First-principles data

Task: estimate the r2SCAN+D3(BJ)-ATM result for WTa2ZrC4 in R3m.
Answer: unit-cell volume (hexagonal axes) 270.0 Å³ and number of formula units Z 3

Task: estimate the PBEsol result for W4Ta3 in I4/mmm.
Answer: unit cell volume 229.7 Å³, number of atoms in the cell 14 and volume per atom 16.41 Å³

Task: estimate the MACE-MPA-0 (machine-learned potential) result for TiO2 in P6_222.
Answer: volume of the unit cell (Z = 3) 182.1 Å³

Q: What does PET-MAD-S 1.6 (machine-learned potential) give for WHfC in P3m1?
A: The volume of the unit cell is 41.51 Å³ and the number of formula units Z is 1.

Task: estimate the MACE-MPA-0 (machine-learned potential) result for Nb3Zn2 in I4/mmm.
Answer: volume of the conventional unit cell (10 atoms) 170.6 Å³

Task: estimate the SevenNet-l3i5+D3(BJ) (machine-learned potential) result for SnLi2Rb2O4 in C2/m.
Answer: volume of the conventional unit cell 246.7 Å³, number of formula units Z 2 and volume per atom 13.70 Å³

Task: estimate the PBEsol result for CeRuAsO in P4/nmm.
Answer: unit cell volume (8 atoms) 130.2 Å³

Task: estimate the r2SCAN result for Tl2SiS3 in P-1.
Answer: cell volume 326.3 Å³ and number of formula units Z 2

Q: What does PBEsol give for ZnCd3Te4 in P-43m?
A: The unit cell volume is 260.4 Å³ and the number of formula units Z is 1.

Q: What does r2SCAN+D3(BJ) give for TiHfSe2Te2 in Cm?
A: The conventional cell volume is 317.9 Å³ and the number of formula units Z is 2.

Task: estimate the r2SCAN result for In5Pt3Y2 in Cmc2_1.
Answer: cell volume 860.4 Å³ and number of atoms in the cell 40

Q: What does r2SCAN give for ZrAs in P6_3/mmc?
A: The cell volume is 245.6 Å³ and the number of formula units Z is 6.

Task: estimate the LDA result for GeSi3O8 in R3m.
Answer: conventional cell volume (hexagonal axes) 638.3 Å³, number of formula units Z 3 and volume per atom 17.73 Å³

Task: estimate the PBEsol result for ZnAgZr in P-6m2.
Answer: volume of the conventional unit cell 51.56 Å³ and number of formula units Z 1

Q: What does PET-OMat-S (machine-learned potential) give for Ge3Sn3N8 in P-6?
A: The cell volume V is 205.2 Å³ and the number of formula units Z is 1.

Q: What does HSEsol give for B2 RuV?
A: The cell volume (Z = 1) is 25.64 Å³ and the volume per atom is 12.82 Å³.

Q: What does HSEsol give for perovskite KCuF3 in I4/mcm?
A: The conventional cell volume (20 atoms) is 263.0 Å³.

Task: estimate the PET-MAD-S 1.6 (machine-learned potential) result for Cs2Ca2H2Cl3F in Fmmm.
Answer: unit-cell volume (40 atoms) 1021 Å³

Q: What does r2SCAN+U give for NaVWSbO8 in P2?
A: The unit cell volume is 135.5 Å³ and the number of formula units Z is 1.

Q: What does LDA give for Cu2ZnGeTe2Se2 in P1?
A: The volume of the unit cell (8 atoms) is 184.5 Å³ and the volume per atom is 23.06 Å³.

Task: estimate the MACE-MPA-0 (machine-learned potential) result for Zr2YKO6 in P4/mmm.
Answer: unit cell volume (10 atoms) 142.5 Å³

Task: estimate the PBE result for ScAlPAs in Pmm2.
Answer: unit cell volume (4 atoms) 99.28 Å³

Task: estimate the GFN1-xTB (tight binding) result for 3R-MoS2 in R3m (remark: doubtful: it relaxed to a cell whose proportions differ from the given one's by over 8%).
Answer: unit-cell volume (hexagonal axes) 160.2 Å³ and number of atoms in the cell 9

Q: What does r2SCAN give for ScHfSbO6 in P312?
A: The cell volume is 109.1 Å³, the number of atoms in the cell is 9 and the volume per atom is 12.12 Å³.